Calculated properties

With r2SCAN, we obtain for TiTaFe₄ [#216] a reflectivity (450 nm) of 54 %, a reflectivity (550 nm) of 60 %, a reflectivity (633 nm) of 62 % and a reflectivity (650 nm) of 63 %.
Calculations on CaIr4Bi12 [Im-3] with r2SCAN+rVV10 yield a d_NN(Ir–Bi) of 2.73 Å and a d_NN(Ca–Bi) of 3.61 Å.
With r2SCAN, we obtain for Ba₃Si₂B₆O₁₆ [#2] a mean Bader charge on barium atoms of 1.68 e, a mean Bader charge on silicon atoms of 3.33 e, a mean Bader charge on boron atoms of 2.44 e and a mean Bader charge on oxygen atoms of -1.64 e.
With r2SCAN, we obtain for NbOF₃ [#19] (remark: signs depend on the cell's orientation) a SHG coefficient d14 of -0.25 pm/V.
With r2SCAN + SOC, we obtain for K₆MgBr₈ [#225] a spin splitting of the valence band of 0.00 meV, a linear spin-splitting coefficient for holes of 0.00 eV Å, a spin-splitting energy ΔE (CB) of 0.00 meV and a coefficient α of the linear-in-k spin splitting in the conduction band of 0.00 eV Å.
Calculations on KCuBr3 [P21/c] with r2SCAN+rVV10 yield a magnetic moment per atom of 0.00 μB/atom.
Calculations on AgCu2SiF8 [P-1] with r2SCAN yield an average on-site harmonic force constant for silver of 47 N/m, an average on-site harmonic force constant for copper of 131 N/m, an average on-site harmonic force constant for silicon of 582 N/m and an average on-site harmonic force constant for fluorine of 154 N/m.
Calculations on Rh₅InAl₄ [#123] with LDA yield an E_f of -0.97 eV per atom.
Calculations on migration of the In_Al–V_Al pair in AlN (-3 charge state) with HSE06 yield a (0 0 1) in-plane migration barrier of 2.42 eV and a highest saddle-point energy for solute jumps of 1.16 eV.
With HISS, we obtain for kesterite Cu₂ZnGeTe₄ (+0.5% biaxial strain parallel to (110)) a computed direct band gap of 1.257 eV, an energy relative to the unstrained structure of 0.457 meV/atom and a mean in-plane stress σ_∥ (positive = tensile) of 0.540 GPa.
With HSE06, we obtain for CsCoVF₆ [#2] a computed band gap E_g of 3.58 eV.
With r2SCAN + SOC, we obtain for electrons in zincblende AlP [#216] a S at carrier concentration 1e+18 cm⁻³ and T = 300 K of -458 μV/K, a S at carrier concentration 1e+19 cm⁻³ and T = 300 K of -264 μV/K, a S at carrier concentration 1e+20 cm⁻³ and T = 300 K of -100 μV/K and a S at carrier concentration 1e+21 cm⁻³ and T = 300 K of -28 μV/K.
Calculations on AgTaO₃ [#127] with r2SCAN yield a K_0 of 191 GPa.
With r2SCAN+rVV10, we obtain for Ti₂SeS₃ [#6] an ε′(633 nm) of 3.1 and an ε″(633 nm) of 18.
With r2SCAN with HSE06 band edges, we obtain for Mo on Nb's site in Ba4Nb2O9 [P63/m] (remark: further charges may be stable) an unpaired-electron count n_unp at a net charge of +1 of 0.00, an unpaired-electron count n_unp at a net charge of 0 of 1 and an unpaired-electron count n_unp at a net charge of -1 of 0.00.
Calculations on CsNaF₃ [#12] with r2SCAN yield a formation energy relative to the convex hull of 74 meV/atom, an E_coh of 3.22 eV per atom and a density of 3.65 g/cm3.
With GW (G0W0@r2SCAN), we obtain for Ag₅(PO₄)Te [#129] a computed lowest direct bandgap of 1.88 eV, a QP renormalization factor Z_VBM of 0.77, a renormalisation factor Z at the conduction-band minimum of 0.79, a computed band gap in the presence of spin-orbit coupling of 1.56 eV and a computed smallest direct gap including spin–orbit coupling (SOC) of 1.77 eV.
With r2SCAN, we obtain for MnAu₃Al₂ [#65] a 3d-projected local density of states at the Fermi level per eV per manganese atom of 0.36, a 5d-projected local density of states at the Fermi level per eV per gold atom of 0.070 and a 3p-projected local density of states at the Fermi level per eV per aluminum atom of 0.25.
Calculations on Hf₂Au₂Zn₁₅ [#166] with r2SCAN yield a reflectivity (450 nm) of 55 %, a reflectivity (550 nm) of 52 %, a reflectivity (633 nm) of 56 % and a reflectivity (650 nm) of 56 %.
Calculations on F on the O site (F_O) in Cs₃IO₅ [#63] (Wyckoff site 8g, x = 0.19, y = 0.75, z = 0.25) with r2SCAN with HSE06 band edges yield a (+/0) defect level above the top of the valence band of 1.66 eV, a (+/0) defect level below the bottom of the conduction band of 2.32 eV, a (0/-) defect level above the top of the valence band of 2.41 eV and a (0/-) defect level below the bottom of the conduction band of 1.56 eV.
With PBEsol, we obtain for InTaO₄ [#65] a direction-averaged lattice contribution to the thermal conductivity at room temperature of 14.12 W/(m K) and an average lattice thermal conductivity of the isotopically pure crystal at room temperature of 14.13 W/(m K).
With r2SCAN, we obtain for SnNbS2 [P63/mmc] a V_zz(S) of 1.80 ×10²¹ V/m², a sulfur electric field gradient (EFG) asymmetry parameter of 0.00, a magnitude of the S quadrupole coupling constant of 3.03 MHz and a position of the highest-frequency peak in the sulfur NQR spectrum of 1.51 MHz.
With r2SCAN, we obtain for the (101) surface of IrAl4Ge [I41/amd] (ending in 2 Al over Ir and, on the other side, ending in Ge over 2 Al) a γ_avg of 1.41 J m⁻² and a mean surface stress (f_xx + f_yy)/2 (tension positive) of 1.0 N/m.
Calculations on a Se-on-Al antisite (Se_Al) in defect chalcopyrite ZnAl₂Se₄ (crystallographic site 2b, atomic coordinates (0, 0, 0.5)) with HSE06 yield a (2-/3-) defect level above the top of the valence band of 2.80 eV and a (2-/3-) defect level below the bottom of the conduction band of 0.50 eV.